Calculated properties

When ZnOsO4 [P2/c] is calculated with r²SCAN, the volume of the unit cell (12 atoms) is 130.4 Å³.